First-principles data

At the r²SCAN+rVV10 shifted to the HSE06 gap level, GdI2Br (C2/m) shows a refractive index n for 589 nm light polarised at 43° to the c axis of 1.98, a refractive index at 589 nm for light polarized along b of 2.02 and a refractive index at 589 nm in a direction 23° from the a axis of 2.06.

According to r²SCAN shifted to the HSE06 gap, Sr3Ac2UN6 (C2/m) has a n (λ = 589 nm, E nearly ⊥ ab) of 2.75, a refractive index at 589 nm in a direction 3° from the a axis of 2.90 and a refractive index at 589 nm for light polarized along b of 2.91.

At the r²SCAN+rVV10 shifted to the HSE06 gap level, UGeTe4 (Cmc21) shows a refractive index for 589 nm light polarised parallel to the a-axis of 3.89, a refractive index at 589 nm for light polarized along b of 3.69 and a RI at 589 nm (along c) of 4.57.

At the r²SCAN shifted to the HSE06 gap level, AgNpO4 (P2_1/c) shows a refractive index at 589 nm in a direction 32° from the a axis of 2.61, a refractive index at 589 nm for light polarized along b of 2.64 and a refractive index n for 589 nm light polarised at 51° to the c axis of 3.52.

At the r²SCAN shifted to the HSE06 gap level, ZnGaAlO4 (Imma) shows a refractive index for 589 nm light polarised parallel to the a-axis of 1.82, a refractive index at 589 nm for light polarized along b of 1.84 and a RI at 589 nm (along c) of 1.83.

At the r²SCAN shifted to the HSE06 gap level, Be2InO2(PO4) (C2/c) shows a refractive index for 589 nm light polarised parallel to the a-axis of 1.66, a refractive index at 589 nm for light polarized along b of 1.67 and a RI (λ = 589 nm, ⊥ ab plane) of 1.72.

According to r²SCAN shifted to the HSE06 gap, Ca2(O2)Cl3 (C2/m) has a refractive index at 589 nm in a direction 40° from the a axis of 1.61, a refractive index n for 589 nm light polarised at 49° to the c axis of 1.65 and a refractive index at 589 nm for light polarized along b of 1.71.

At the r²SCAN shifted to the HSE06 gap level, Lu2WO6 (P2/c) shows a refractive index at 589 nm for light polarized along b of 2.16, a refractive index at 589 nm in a direction 46° from the a axis of 2.16 and a refractive index n for 589 nm light polarised at 31° to the c axis of 2.26.